{"formula": "HfSb₂O₇", "sg": "C2/c", "xc": "DFT-r2SCAN", "unit cell volume [Å³]": 472.8, "number of atoms in the cell": 40}
{"formula": "Pb₃Sr", "sg": "Pm3̄m", "xc": "DFT-PBE", "unit cell volume (4 atoms) [Å³]": 129.2, "volume per atom [Å³]": 32.30}
{"formula": "SnPb₄Se₅", "sg": "R3̄m", "xc": "DFT-PBE", "unit cell volume (hexagonal axes) [Å³]": 887.8, "number of atoms in the cell": 30}
{"formula": "Zn₅Pt₄Pd", "sg": "P4/mmm", "xc": "DFT-r2SCAN", "unit cell volume (Z = 1) [Å³]": 141.0}
{"formula": "trirutile Fe₂TeO₆", "xc": "DFT-r2SCAN", "unit cell volume [Å³]": 193.5, "number of formula units Z": 2}
{"formula": "Ge₂S₃Se", "sg": "P1", "xc": "DFT-PBEsol", "unit cell volume [Å³]": 146.3, "number of formula units Z": 1}
{"formula": "ordered NiGe₀.₅Si₀.₅", "sg": "Pmc2₁", "xc": "PET-OMat-S (machine-learned potential)", "unit cell volume (8 atoms) [Å³]": 103.1}
{"formula": "BaPbHf2O6", "sg": "Pmm2", "xc": "DFT-PBE", "unit cell volume [Å³]": 145.8, "number of formula units Z": 1}
{"formula": "TcRu3", "sg": "P-6m2", "xc": "DFT-r2SCAN", "unit cell volume [Å³]": 54.60, "number of atoms in the cell": 4}
{"formula": "In5PSb4", "sg": "R3m", "xc": "BEEF-vdW", "unit cell volume (hexagonal axes) [Å³]": 1056, "number of formula units Z": 3}
{"formula": "La3Ni2O6", "sg": "I4/mmm", "xc": "DFT-r2SCAN", "unit cell volume (22 atoms) [Å³]": 302.1}
{"formula": "Ba2Al4Si3As", "sg": "P-4m2", "xc": "SG4", "unit cell volume [Å³]": 215.3, "number of atoms in the cell": 10}